Simulation summary

1. SrCaMnSe3 (Cmcm): r²SCAN+rVV10 Bader volume averaged over Sr sites 20.0 Å^3, Bader volume averaged over Ca sites 13.5 Å^3, Bader volume averaged over Mn sites 14.2 Å^3, Bader volume averaged over Se sites 36.3 Å^3
2. LaMg2Ag2 (I4/mmm): DFT-r2SCAN Bader volume averaged over La sites 25.5 Å^3, Bader volume averaged over Mg sites 9.1 Å^3, Bader volume averaged over Ag sites 37.9 Å^3
3. K3AgF6 (P21/c): DFT-r2SCAN Bader volume averaged over K sites 19.6 Å^3, Bader volume averaged over Ag sites 12.5 Å^3, Bader volume averaged over F sites 17.0 Å^3
4. BaPd3Te2 (C2/m): DFT-r2SCAN Bader volume averaged over Ba sites 27.4 Å^3, Bader volume averaged over Pd sites 19.8 Å^3, Bader volume averaged over Te sites 29.9 Å^3
5. La8IrPt3Te4 (R-3m): r²SCAN+rVV10 Bader volume averaged over La sites 23.1 Å^3, Bader volume averaged over Ir sites 34.0 Å^3, Bader volume averaged over Pt sites 34.4 Å^3, Bader volume averaged over Te sites 41.8 Å^3
6. Nb3SiS6 (P6322): DFT-r2SCAN Bader volume averaged over Nb sites 13.3 Å^3, Bader volume averaged over Si sites 10.9 Å^3, Bader volume averaged over S sites 21.9 Å^3
7. CsClF4 (I4/mcm): DFT-r2SCAN Bader volume averaged over Cs sites 36.5 Å^3, Bader volume averaged over Cl sites 16.4 Å^3, Bader volume averaged over F sites 17.2 Å^3
8. Y2CoGe3 (Cm): DFT-r2SCAN Bader volume averaged over Y sites 15.9 Å^3, Bader volume averaged over Co sites 16.1 Å^3, Bader volume averaged over Ge sites 22.3 Å^3
9. Ti4Sn2CN (P-3m1): DFT-r2SCAN Bader volume averaged over Ti sites 9.9 Å^3, Bader volume averaged over Sn sites 25.8 Å^3, Bader volume averaged over C sites 13.8 Å^3, Bader volume averaged over N sites 12.2 Å^3
10. Rh5IrPt4 (P4/mmm): DFT-r2SCAN Bader volume averaged over Rh sites 13.4 Å^3, Bader volume averaged over Ir sites 14.7 Å^3, Bader volume averaged over Pt sites 15.6 Å^3
11. CaEuNCl (R3m): DFT-r2SCAN Bader volume averaged over Ca sites 13.0 Å^3, Bader volume averaged over Eu sites 19.9 Å^3, Bader volume averaged over N sites 19.2 Å^3, Bader volume averaged over Cl sites 28.0 Å^3
12. AgPb2MnCl8 (P2/m): r²SCAN+U+rVV10 Bader volume averaged over Ag sites 18.7 Å^3, Bader volume averaged over Pb sites 23.3 Å^3, Bader volume averaged over Mn sites 11.0 Å^3, Bader volume averaged over Cl sites 30.3 Å^3
13. Ba3Ag2Al4 (C2/m): DFT-r2SCAN Bader volume averaged over Ba sites 31.2 Å^3, Bader volume averaged over Ag sites 33.4 Å^3, Bader volume averaged over Al sites 27.5 Å^3
14. ordered ZnSn0.5Si0.5As2 (I-4): DFT-r2SCAN Bader volume averaged over Zn sites 16.0 Å^3, Bader volume averaged over Sn sites 24.2 Å^3, Bader volume averaged over Si sites 14.1 Å^3, Bader volume averaged over As sites 29.1 Å^3
15. BiInSe (Pnma): r²SCAN+rVV10 Bader volume averaged over Bi sites 36.0 Å^3, Bader volume averaged over In sites 23.1 Å^3, Bader volume averaged over Se sites 32.8 Å^3
16. Mn3Zn10 (Fmm2): DFT-r2SCAN Bader volume averaged over Mn sites 13.0 Å^3, Bader volume averaged over Zn sites 14.6 Å^3
17. Cs3CeF6 (Fm-3m): r²SCAN+U Bader volume averaged over Cs sites 39.8 Å^3, Bader volume averaged over Ce sites 18.1 Å^3, Bader volume averaged over F sites 20.3 Å^3
18. CuCoMnSe3 (P21/m): r²SCAN+rVV10 Bader volume averaged over Cu sites 12.7 Å^3, Bader volume averaged over Co sites 11.7 Å^3, Bader volume averaged over Mn sites 11.3 Å^3, Bader volume averaged over Se sites 27.9 Å^3
19. HfZrCu (P4/mmm): DFT-r2SCAN Bader volume averaged over Hf sites 18.9 Å^3, Bader volume averaged over Zr sites 17.6 Å^3, Bader volume averaged over Cu sites 19.3 Å^3
20. Ti2ZnC MAX phase: DFT-r2SCAN Bader volume averaged over Ti sites 10.1 Å^3, Bader volume averaged over Zn sites 21.6 Å^3, Bader volume averaged over C sites 13.0 Å^3
21. BaSr3Ga2 (Pmc21): DFT-r2SCAN Bader volume averaged over Ba sites 36.2 Å^3, Bader volume averaged over Sr sites 27.0 Å^3, Bader volume averaged over Ga sites 58.9 Å^3
22. SnSb2Te3 (P-3m1): r²SCAN+rVV10 Bader volume averaged over Sn sites 24.0 Å^3, Bader volume averaged over Sb sites 28.6 Å^3, Bader volume averaged over Te sites 36.7 Å^3
23. Sc12NiIn3 (P4/mmm): DFT-r2SCAN Bader volume averaged over Sc sites 16.5 Å^3, Bader volume averaged over Ni sites 32.4 Å^3, Bader volume averaged over In sites 40.3 Å^3
24. Ga5As2PS3 (Pmm2): DFT-r2SCAN Bader volume averaged over Ga sites 14.6 Å^3, Bader volume averaged over As sites 28.0 Å^3, Bader volume averaged over P sites 25.9 Å^3, Bader volume averaged over S sites 30.3 Å^3